Q: What does a dielectric-dependent hybrid with spin–orbit coupling give for the interface of β-Al0.75In0.5Ga0.75O3 with β-AlGaO3 on β-Ga2O3(001)?
A: The conduction band discontinuity ΔE_c (positive if higher in β-AlGaO3) is 0.813 eV, the calculated bandgap of β-Al0.75In0.5Ga0.75O3 is 4.99 eV and the calculated bandgap of β-AlGaO3 is 6.04 eV.